Crystal  Space group  Method  Mean discharge potential against lithium with a lower cut-off of 1.5 V [V]  Specific capacity for lithium down to 1.5 V [mAh/g]  Relative volume change upon reaction with lithium down to 1.5 V [%]  Theoretical Cu redox share of the capacity, assuming full reduction [%]
tetragonal calcium copper oxide (CaCu2O4)  I41/a  r2SCAN  2.29  696  60  100